[HSE06] L11 PtCu in R-3m, #166: unit-cell volume (hexagonal axes, Z = 3) = 82.42 Å³
[r2SCAN] wurtzite indium arsenide: unit-cell volume (4 atoms) = 114.0 Å³, volume per atom = 28.51 Å³
[r2SCAN] LiMgGaAlPbBi in Pm, #6: unit-cell volume (24 atoms) = 590.2 Å³
[GFN1-xTB (tight binding)] Al6NAs5 in R3, #146: unit-cell volume (hexagonal axes, 36 atoms) = 699.8 Å³
[r2SCAN] PdClF in Pmn21: unit-cell volume = 103.5 Å³, number of formula units Z = 2
[r2SCAN] Rb3CdB5O10 in P2_1/c, #14: unit-cell volume = 1145 Å³, number of formula units Z = 4
[PBE+U] K3Na3MnO4 in P6_3mc, #186: unit-cell volume = 370.5 Å³, number of atoms in the cell = 22
[PBEsol] InGa3As2Sb2 in Pmm2, #25: unit-cell volume (8 atoms) = 215.7 Å³
[PBEsol] antiperovskite Ca3SnO in Pm-3m, #221: unit-cell volume (Z = 1) = 108.7 Å³
[GFN1-xTB (tight binding)] SnSi5Ge6 in Pmm2, #25: unit-cell volume = 285.4 Å³, number of atoms in the cell = 12
[r2SCAN+U] cassiterite (tin dioxide): unit-cell volume (6 atoms) = 72.54 Å³, volume per atom = 12.09 Å³
[PBEsol] In5P2AsSb2 in R3m, #160: unit-cell volume (hexagonal axes) = 884.7 Å³, number of atoms in the cell = 30